* Pna21 ZnGeN2(100) on P63mc GaN(10-10): r2SCAN+rVV10 (remark: this method missed its lab check) CBM of ZnGeN2 relative to GaN -0.04 eV
* rhombohedral GeSb2Te4 (0001)/cubic ZnTe (111)B stack: r2SCAN+rVV10 with HSE06 band edges CBM of GeSb2Te4 relative to ZnTe -2.05 eV
* hexagonal WSe2 (0001)/rhombohedral GeSb2Te4 (0001) stack: r2SCAN+rVV10 with HSE06 band edges CBM of WSe2 relative to GeSb2Te4 0.829 eV
* cubic ZnTe (110)/cubic GaSb (110) stack: HSE06 hybrid DFT (remark: this method missed its lab check) CBM of ZnTe relative to GaSb 0.64 eV [measured: the interface of GaSb with ZnTe: conduction band offset = 1.25 eV (ZnTe's edge is the higher, (110) face, crystalline ZnTe on GaSb(110), photoemission)]